Compound	Symmetry	Case	Theory	Result
Pt2La2SiGe3	Amm2	-	OFR2	density of electronic states g(E) within roughly 0.2 eV on either side of the Fermi level 0.358 states/eV per atom
TiPdIn2 intermetallic	P4/mmm	-	r2SCAN	In 5p orbital occupancy per atom 2.2; barycentre of the filled part of the In 5p band referenced to the Fermi energy -3.43 eV
Nb6Mo5Pd intermetallic	Immm	-	r2SCAN	Nb 4d partial density of states at the Fermi level per eV per Nb atom 0.38; Mo 4d partial density of states at the Fermi level per eV per Mo atom 0.51; Pd 4d partial density of states at the Fermi level per eV per Pd atom 0.28
KCuTe3 (potassium copper telluride)	P21/m	-	r2SCAN+rVV10	ρ 4.83 g/cm3; formation energy ΔEcp relative to the most competing phases 175 meV/atom; cohesion energy 2.80 eV/atom; density of states at the Fermi level 0.28 per eV per atom
CrSc2TeO8	Cmmm	evaluated at temperature T = 300 K	r2SCAN	median MFP of heat-carrying phonons 51 nm; median group velocity of heat-carrying phonons 4.1 km s⁻¹; median phonon scattering time for heat-carrying modes 11 ps
Ni2Cu8Au intermetallic	C2/m	-	r2SCAN	ρλ along the worst axis 9.28 ×10⁻¹⁶ Ω m²
KTlPaCl6 (potassium thallium protactinium chloride)	P-31c	-	r2SCAN+rVV10	energy offset ΔE to the next same-spin valence band 0.00 eV; energy spacing ΔE between the α- and β-spin valence-band tops 2.33 eV
AgPdF6 (silver palladium fluoride)	P-1	-	r2SCAN	depth of the other spin channel's band edge below the valence band maximum 0.16 eV; absolute difference between majority- and minority-spin CBM energies 1.27 eV
ThCoGe2 (thorium cobalt germanide)	Cmcm	(001)-oriented surface, ISPIN = 1	r2SCAN	E_vac − EF 4.0 eV
Bi2As2Se3O4	Amm2	-	SevenNet-l3i5 (machine-learned potential)	ω_max(Γ) of the simulation cell 433.2 cm⁻¹
Sc2TiN3 (scandium titanium nitride)	C2/m	(131)-oriented surface	r2SCAN	E_vac − EF 2.4 eV
CrRh	Pmma	at 2 GPa	PBEsol	density of electronic states g(E) within roughly 0.2 eV on either side of the Fermi level 0.984 states/eV per atom; average electron speed at the Fermi level 3.556 10⁵ m/s